Q: What does r2SCAN meta-GGA give for the Mössbauer signal from 193Ir nuclei in Ir6Ru2Ni (C2/m)?
A: The average Mössbauer isomer shift (IS) referenced to iridium metal is 0.48 mm/s.

Task: estimate the r2SCAN meta-GGA result for the 193Ir Mössbauer spectrum of Ca4Ir8P7 (P21/m).
Answer: average Mössbauer isomer shift (IS) referenced to iridium metal -0.13 mm/s

Task: estimate the r2SCAN meta-GGA result for the Mössbauer signal from 193Ir nuclei in Ir4NiY2Ge3 (P-4m2).
Answer: average Mössbauer isomer shift (IS) referenced to iridium metal 0.24 mm/s

Q: What does r2SCAN meta-GGA give for the Mössbauer signal from 193Ir nuclei in ZnIr4Rh5 (P4/mmm)?
A: The average Mössbauer isomer shift (IS) referenced to iridium metal is 0.47 mm/s.

Task: estimate the r2SCAN meta-GGA result for the Mössbauer signal from 193Ir nuclei in Ir3Nd (R-3m).
Answer: average Mössbauer isomer shift (IS) referenced to iridium metal 0.92 mm/s